Simulation summary

When the hexagonal CaY2Cu6 (10-10) surface [P6/mmm] (d_slab = 12.5 Å) is calculated with PET-MAD-S 1.6 (machine-learned potential), the surface energy is 1.4 J/m².

When PdGeO4 [C2/m] (at 300 K) is calculated with r2SCAN+rVV10, the median free path (heat carriers) is 100 nm, the median speed (heat carriers) is 4.7 km/s and the median lifetime (heat carriers) is 20 ps.

When CsBaVSe4 [P21/m] is calculated with r2SCAN+rVV10, the energy above hull is 0.0 meV/atom, the cohesive energy is 4.18 eV/atom and the density is 4.64 g/cm³.

When the monoclinic Zn2InPN4 (0 1 0) surface [Pc] is calculated with DFT (r2SCAN), the surface energy is 1.5 J/m².

We ran r2SCAN+rVV10 and r2SCAN on Rb3ZnBr5 [Pnma] and found that its strongest infrared line is 232 cm-1, its strongest infrared line's intensity is 96.1 km/mol, its total infrared intensity is 540 km/mol and its highest polar longitudinal frequency is 245 cm-1.

When orthorhombic K2AgAs [Cmcm] is calculated with r2SCAN+rVV10, the electrons per atom (filled shells, K 3p) is 6.0, the band centre from the valence band top (filled shells, K 3p) is -14.53 eV, the electrons per atom (filled shells, Ag 4d) is 9.8, the band centre from the valence band top (filled shells, Ag 4d) is -4.01 eV, the electrons per atom (filled shells, As 4s) is 1.8 and the band centre from the valence band top (filled shells, As 4s) is -9.58 eV.

When tetragonal SrYPd2 [P4/mmm] is calculated with DFT (r2SCAN), the states at the Fermi level per eV per atom of its element (Sr 4d) is 0.56, the states at the Fermi level per eV per atom of its element (Y 4d) is 0.83 and the states at the Fermi level per eV per atom of its element (Pd 4d) is 0.12.

When tetragonal Sr2Pt7AlP3 [I-4m2] is calculated with DFT (r2SCAN), the elastic constant (C11) is 216 GPa, the elastic constant (C12) is 119 GPa, the elastic constant (C13) is 128 GPa, the elastic constant (C33) is 235 GPa, the elastic constant (C44) is 76.2 GPa and the elastic constant (C66) is 24.4 GPa.

When the (100) surface of Ti2TaW2Mo4 [C2/m] (12.7 Å film) is calculated with r2SCAN+rVV10+SOC, the work function is 4.3 eV.

When positive charge carriers (holes) in trigonal MgZn4Te5 [P3m1] is calculated with r2SCAN+SOC, the Seebeck coefficient at 900 K (doping 1e+18 per cm³) is 593 μV/K, the Seebeck coefficient at 900 K (doping 1e+19 per cm³) is 397 μV/K, the Seebeck coefficient at 900 K (doping 1e+20 per cm³) is 218 μV/K and the Seebeck coefficient at 900 K (doping 1e+21 per cm³) is 82 μV/K.

When triclinic NaAg4F7 [P1] is calculated with DFT (r2SCAN), the hole mass (at 8° from b) is 5.7 m_e, the hole mass (at 8° from the normal to the bc plane) is 21 m_e and the hole mass (at 4° from the normal to the ab plane) is 34 m_e.

We ran DFT-PBEsol on Sc5Bi [Cmmm] and found that its bulk modulus is 62 GPa.

When orthorhombic magnesium titanate [Cmcm] (keeping the MgGeO3 lattice) is calculated with DFT-PBEsol, the lowest optical phonon at the zone centre (negative if imaginary) is -55.91 cm⁻¹, the mean electronic relative permittivity is 5.747 and the long-wavelength refractive index (mean over directions) is 2.397. Measurements on unstrained MgTiO3 (geikielite (hexagonal), R-3) find a refractive index of 2.19 (mean index).

When orthorhombic NbTaAl [Imma] is calculated with HSEsol, the volume is 17 Å³ per atom.

We ran DFT (r2SCAN) on triclinic SrAl2(P2O7)2 [P-1] and found that its bulk modulus is 93 GPa.

When a neutral missing O atom (on the site with bonds of Hf 2.03, Hf 2.14, Hf 2.14 Å) in hafnium oxide (polar orthorhombic, charge state 0) is calculated with DFT (r2SCAN) (remark: this method missed its lab check), the formation energy (against half a free O2 molecule) is 6.85 eV.

We ran hybrid DFT (HSE06) on rhombohedral Sr7YbIr2O12 [R32] and found that its sizes of the largest moments within atomic spheres (Yb) is 0.97 μB and its sizes of the largest moments within atomic spheres (Ir) is 0.25 μB.

We ran WC on tetragonal CoNi2Pd [P4/mmm] (under biaxial strain of -1% in the (001) plane) and found that its density of states within about 0.2 eV of the Fermi level is 1.048 states/eV per atom, its mean Fermi velocity is 3.318 10⁵ m/s, its spin polarisation near the Fermi level is -65.51 % and its largest spin moment on one atom is 1.848 μB.

When Ca3NiMnO6 [R-3c] is calculated with r2SCAN+U, the vibrational free energy (50 K) is 62 meV/atom, the vibrational free energy (100 K) is 61 meV/atom, the vibrational free energy (200 K) is 53 meV/atom, the vibrational free energy (298 K) is 37 meV/atom, the vibrational free energy (600 K) is -48 meV/atom and the vibrational free energy (1000 K) is -217 meV/atom.

We ran DFT (r2SCAN) on trigonal Sc2Pt3In [P-3m1] and found that its resistivity times mean free path along worst axis is 13.6 ×10⁻¹⁶ Ω m².

When triclinic FeSnF4 [P-1] is calculated with r2SCAN+U, the field gradient Vzz (Sn) is -18.9 ×10²¹ V/m² and the field gradient's asymmetry (Sn) is 0.28.

We ran DFT (r2SCAN) on cubic HfAuIn [F-43m] (remark: signs depend on the cell's orientation) and found that its Pockels coefficient (r41) is 1.97 pm/V.

When the tetragonal Fe2Pd3Au (1 0 0) surface [P4/mmm] (terminated by 3 Pd, with Fe2Au beneath) is calculated with DFT (r2SCAN), the work function is 4.3 eV.

We ran r2SCAN+U on orthorhombic SrCu6O4 [Pbcn] and found that its magnetic moment is 0.0 μB per atom.

We ran hybrid DFT (HSE06) on the In 3d5/2 core level of cubic In3GaSb4 [P-43m] and found that its binding energy from the valence band top is 441.51 eV.

We ran DFT (r2SCAN) on GdNiAl4Ge2 [R-3m] and found that its nearest neighbours (Ni–Al) is 2.38 Å, its nearest neighbours (Al–Ge) is 2.56 Å and its nearest neighbours (Gd–Ge) is 2.95 Å.

When orthorhombic MgAg3Au [Cmcm] is calculated with DFT (r2SCAN), the resistivity times mean free path along worst axis is 13.4 ×10⁻¹⁶ Ω m².

When rhombohedral CuAlP2Se6 [R3] is calculated with r2SCAN+rVV10, the shear modulus is 20.3 GPa, the Young's modulus is 50.0 GPa, the Poisson ratio is 0.23, the density is 4.52 g/cm³, the hydrostatic bulk modulus is 24.0 GPa and the universal anisotropy index is 4.9.

When cubic Ti2VAl [Fm-3m] is calculated with DFT (r2SCAN), the shear modulus is 62.2 GPa and the Young's modulus is 159 GPa.

We ran DFT-PBEsol on tetragonal CsO2 [I4/mmm] and found that its lattice constant a is 4.325 Å and its lattice constant c is 7.172 Å. In the lab, it shows a = 6.293 Å (tetragonal).

When trigonal TaNb2VTe8 [P-3m1] is calculated with r2SCAN, for the best-conducting or the mean polarisation (remark: above a zero of ε1 at 0.93 eV that is too damped to count), the energy of the lowest plasmon for the best-conducting or the mean polarisation is 17.91 eV.

We ran DFT (r2SCAN) on tetragonal Y3Ga12Al [P4/mmm] and found that its volume is 19 Å³ per atom.